Calculated properties

NbSi (P213) by PBEsol+DMFT => coefficient of the T-linear term in the electronic heat capacity 2.660 mJ/(mol K²)
AlAu6Ru (P4/mmm) by PBEsol+DMFT => coefficient of the T-linear term in the electronic heat capacity 17.328 mJ/(mol K²)